DFT results

r2SCAN+rVV10 with HSE06 band edges predicts that substitutional Ni on the In site (Ni_{In}) in HgIn4P4S [#160] (on the 3a site, fractional coordinates 0, 0, 0.4) has a ZPL position for electron capture by a center of charge 0 of 0.60 eV, a dFC (electron capture, initial charge state 0) of 0.23 eV, an average vibrational quantum for electron capture by a centre of charge 0 of 29 meV, a lower limit of the Huang-Rhys parameter for electron capture at q = 0 of 7.9, a classical barrier height Eb for radiationless electron capture at defect charge 0 of 0.15 eV and a vertical emission energy for radiative electron capture by the 0 state of 0.37 eV.

r²SCAN predicts that Ca3Ru2Zn9 intermetallic [#71] has a K0 of 66 GPa.

r²SCAN predicts that Np2C3 (neptunium carbide) [#220] has a C*ab of 8, a L* colour parameter of 74.9, a colour coordinate a* of -1, a b* value of 8, a minimum plasma energy over polarizations of 1.03 eV and an intermediate-to-maximum principal plasma frequency ratio of 0.90.

PET-MAD-S 1.6+D3(BJ) (machine-learned potential) gives Po2Bi2S [R-3m] a shear modulus (VRH average) of 18.23 GPa, a Hill Young's modulus EH of 46.77 GPa, a single-crystal elastic constant C11 of 69.96 GPa, a single-crystal elastic constant C12 of 23.89 GPa, a single-crystal elastic constant C13 of 27.92 GPa and a single-crystal elastic constant C33 of 37.81 GPa.

r2SCAN+rVV10 with HSE06 band edges predicts that R-3c Fe2O3(0001) on F-43m InP(111)B has a valence band step from InP to Fe2O3 of -1.23 eV and a conduction band step from InP to Fe2O3 of 0.83 eV.

r²SCAN predicts that Au3ZnGa intermetallic [#11] has a Ga quadrupolar coupling constant CQ (absolute value) of 21.9 MHz and a highest Ga NQR frequency of 12.2 MHz.

PET-OMAD-S (machine-learned potential) predicts that PdAg2Se [Cmcm] has a volume per atom of 18 Å³ per atom.

r²SCAN predicts that Y6Co2Al intermetallic [#71] has a Co–Co nearest-neighbor distance of 2.16 angstrom, an Y–Co nearest-neighbor distance of 2.83 angstrom and an Y–Al nearest-neighbor distance of 3.02 angstrom.

MACE-MPA-0 (machine-learned potential) predicts that Y8InSb3Te4 [#166] has a shear modulus (VRH average) of 29.66 GPa, a Hill Young's modulus EH of 75.17 GPa, a single-crystal elastic constant C11 of 90.87 GPa, a single-crystal elastic constant C12 of 29.02 GPa, a single-crystal elastic constant C13 of 41.83 GPa and a single-crystal elastic constant C33 of 77.36 GPa.

r2SCAN+U gives V(PO4)F [#2] an electron effective mass m* of 3.90 mₑ.

r²SCAN predicts that a neutral S monovacancy (V_{S}) in CuZn2AlS4 (copper zinc aluminum sulfide) [#121] (μ_S at the S-rich limit) has an energy of formation with atoms fixed at their unrelaxed positions of 4.65 eV and a change in total magnetic moment of 0.0 Bohr magnetons.

BEEF-vdW predicts that ReMn2Ga intermetallic [#225] has a νH of 0.312, a vL (polycrystal) of 5.757 km/s, a speed of sound (shear waves, polycrystal) of 3.007 km/s and a Debye characteristic temperature from elastic data of 430.9 K.

r2SCAN + spin-orbit coupling gives free holes in Li2La2Si3 (lithium lanthanum silicide) [#63] (remark: The undoped crystal's own electrons and holes change the coefficient by 10 μV/K or more up to 10²⁰ per cm³ at 300 K, up to 10²¹ at 600 K and up to 10²¹ at 900 K, and the second set's often at heavier doping and lower temperature too. Those values, of which some even have their sign reversed, hang on the overlap, and on giving electrons and holes the same relaxation time. r2SCAN can close a real gap. HSE06 gives these bands no gap) a (PF/τ)_max (300 K) of 2.4 ×10¹⁰ W/(m K² s), a (PF/τ)_max (600 K) of 3.8 ×10¹⁰ W/(m K² s) and a (PF/τ)_max (900 K) of 3.2 ×10¹⁰ W/(m K² s).

r²SCAN predicts that SrPt6Al12 intermetallic [#166] has an E_f of -0.9 eV per atom.

PBE0 gives P on Ge's site next to Si on Ge's site in alpha-quartz GeO2 [P3121] (remark: P_Ge–Si_Ge(-1) has rearranged away from the named sites; the host may rearrange around P_Ge–Si_Ge(-1)) a transition level ε(+/-) measured from the VBM of 5.70 eV.

r2SCAN+rVV10 gives SiO2(100) [I-42d] on top of cubic Cs2PbCl6(100) a shortest nearest-neighbor distance across the interface of 2.08 angstrom.